When Pt2ScInTe5 (space group C2/m) is calculated with PET-MAD, harmonic, on a structure that the potential relaxed and DFT didn't, the frequency of the softest zone-centre optic mode with a machine-learning interatomic potential (negative when imaginary) is 21 cm^-1, the highest zone-centre mode wavenumber from an ML force field neglecting LO/TO splitting is 233 cm^-1, the phonon ω_min over cell-doubling q (ML potential, < 0 if imaginary) is 12 cm^-1, the MLIP minimum phonon frequency ω_min (negative if imaginary, otherwise 0) is 0 cm^-1, the MLIP maximum phonon frequency is 233 cm^-1 and the mean phonon frequency ⟨ω⟩ (MLIP) is 113 cm^-1. When LiNb3 (space group Cmme) is calculated with a learned potential, harmonic, on a structure that the potential relaxed and DFT didn't, the frequency of the softest zone-centre optic mode with a machine-learning interatomic potential (negative when imaginary) is 13 cm^-1, the highest zone-centre mode wavenumber from an ML force field neglecting LO/TO splitting is 323 cm^-1, the phonon ω_min over cell-doubling q (ML potential, < 0 if imaginary) is 2 cm^-1, the MLIP minimum phonon frequency ω_min (negative if imaginary, otherwise 0) is 0 cm^-1, the MLIP maximum phonon frequency is 391 cm^-1 and the mean phonon frequency ⟨ω⟩ (MLIP) is 171 cm^-1.